Crystal; Symmetry; Case; Theory; Remark; Result
Cu1 Ga1 La1 O5 Sr1; Cm, monoclinic; -; DFT (r2SCAN); -; isochoric specific heat at 298 K 0.420 J/(g K)
glassy Ti21.7Al13.9O64.3; -; -; r2SCAN+rVV10; "a learned potential made the glass; this method failed its lab check; its conductivities tend to be low"; "Allen-Feldman thermal conductivity at 300 K 1.37 W/(m K); thermal diffusivity at 300 K 0.516 mm²/s"
O4 Re1 Sr1; Pbcn, orthorhombic; double counting: following, bands: r2scan, kelvin: 600; r2SCAN+DMFT at 600 K; -; magnetic ions' share of the states at the poorer edge of the gap by DMFT, taken as 0 if there is no gap or a wide band sets it 65 %
Cs3 Nb1 O8; I-42m, tetragonal; fixed Rb3NbO8 cell; GW (G₀W₀@HSE06); -; calculated smallest direct gap 6.281 eV